r²SCAN run on La₂CoNiGe₄ [Amm2] finished: d(log moment)/d(log volume) = 2.80, bulk modulus B = 96.1 GPa
r²SCAN run on AuCrSnSe₃ [Cmcm] finished: d(log moment)/d(log volume) = 0.23, bulk modulus B = 45.8 GPa
r²SCAN run on Ca₂Ni₁₆Zn [R3m] finished: d(log moment)/d(log volume) = 0.97, bulk modulus B = 151 GPa
r²SCAN run on Pt2NiSn [P4/mmm] finished: d(log moment)/d(log volume) = 3.58, bulk modulus B = 206 GPa
r²SCAN run on FeCoPt₂ [P4/mmm] finished: d(log moment)/d(log volume) = 0.42, bulk modulus B = 221 GPa
r²SCAN run on TiRhGa3 [Pm-3m] finished: d(log moment)/d(log volume) = 3.14, bulk modulus B = 140 GPa
r2SCAN+rVV10 run on Ta₂NiS₄ [P3̄m1] finished: d(log moment)/d(log volume) = 0.54, bulk modulus B = 61.9 GPa
r2SCAN+U run on Sr₆FeTi₃O₁₄ [P4mm] finished: d(log moment)/d(log volume) = 0.25, bulk modulus B = 150 GPa
r²SCAN run on CoNi [Pmma] finished: d(log moment)/d(log volume) = 0.45, bulk modulus B = 224 GPa
r²SCAN run on Ba2MgTaO6 [Fm-3m] finished: d(log moment)/d(log volume) = 0.30, bulk modulus B = 126 GPa
r²SCAN run on Ba3Ga2NbO9 [P-3m1] finished: d(log moment)/d(log volume) = 0.24, bulk modulus B = 160 GPa
r2SCAN+rVV10 run on CrP2S6 [R3] finished: d(log moment)/d(log volume) = 0.12, bulk modulus B = 21.5 GPa